First-principles data

r²SCANh gives Cd1 Hg7 Mg8 S32 Zn16 (space group No. 111) a unit cell volume (64 atoms) of 1390 Å³.
r²SCAN+rVV10 predicts that I10 Sn1 Tl6 (space group No. 146) has a unit cell volume (hexagonal axes) of 1975 Å³ and a number of formula units Z of 3.
vdW-DF-C09 gives Ba3 Po4 Sr1 (space group No. 221) a unit cell volume (8 atoms) of 343.1 Å³.
r²SCAN+rVV10 gives Al1 Cl6 In2 K1 (space group No. 164) a unit cell volume (10 atoms) of 313.3 Å³.
PBEsol gives Ni1 Si2 V5 (space group No. 115) a unit cell volume (8 atoms) of 97.79 Å³ and a volume per atom of 12.22 Å³.
r2SCAN gives YRuPO (space group P4/nmm) a unit cell volume of 124.7 Å³ and a number of atoms in the cell of 8.
r²SCAN+D4 gives CdIn2SiO6 (space group R3) a unit cell volume (hexagonal axes) of 340.8 Å³ and a number of formula units Z of 3.
LDA gives Al1 Cu2 In1 Se4 (space group No. 82) a unit cell volume of 350.5 Å³ and a number of formula units Z of 2.
PET-OMat-S (machine-learned potential) gives C1 Ge1 Sn1 V1 (space group No. 156) a unit cell volume (Z = 1) of 74.46 Å³ and a volume per atom of 18.62 Å³.
r2SCAN predicts that Al4 Fe1 Sc2 Sn2 (space group No. 139) has a unit cell volume of 339.5 Å³ and a number of atoms in the cell of 18.
r2SCAN predicts that Mo3 Nb2 (space group No. 166) has a unit cell volume (hexagonal axes, 15 atoms) of 247.5 Å³ and a volume per atom of 16.50 Å³.
PET-MAD-S 1.6 (machine-learned potential) gives Cd1 Pb2 S4 Sn1 (space group No. 160) a unit cell volume (hexagonal axes, Z = 3) of 588.3 Å³.
r²SCAN+rVV10 gives K2MnTe2 (space group I-42d) a unit cell volume (20 atoms) of 691.0 Å³.
r²SCAN+U gives Fe1 Mg6 Ni1 O8 (space group No. 47) a unit cell volume (Z = 1) of 150.2 Å³ and a volume per atom of 9.390 Å³.
r²SCAN+rVV10 predicts that Br3 Cu1 I1 In1 (space group No. 1) has a unit cell volume (Z = 1) of 190.7 Å³ and a volume per atom of 31.79 Å³.
r2SCAN gives Cd2 Pb6 S1 Se6 Te1 (space group No. 107) a unit cell volume (32 atoms) of 908.2 Å³.
r²SCAN+rVV10 predicts that stannous sulfide (space group No. 87) has a unit cell volume (16 atoms) of 466.7 Å³.
r²SCAN+rVV10 gives C3 Sb1 Y2 (space group No. 12) a unit cell volume (Z = 4) of 433.2 Å³.
PBEsol gives tin(IV) oxide (space group No. 15) a unit cell volume (24 atoms) of 386.1 Å³ and a volume per atom of 16.09 Å³.
r2SCAN gives Cu1 F4 Sr1 (space group No. 63) a unit cell volume (24 atoms) of 324.2 Å³.
r2SCAN predicts that Ag1 Co1 Fe1 V1 (space group No. 47) (remark: doubtful: it relaxed to a cell whose proportions differ from the given one's by over 8%) has a unit cell volume (Z = 1) of 54.41 Å³.
PBE gives thortveitite-type indium digermanate a unit cell volume of 295.3 Å³, a number of atoms in the cell of 22 and a volume per atom of 13.42 Å³.
PET-OMAD-S (machine-learned potential) predicts that W2SiP (space group P4mm) has a unit cell volume (Z = 1) of 55.12 Å³.
GFN1-xTB (tight binding) predicts that α-Ti (space group P63/mmc) has a unit cell volume of 36.52 Å³ and a number of atoms in the cell of 2.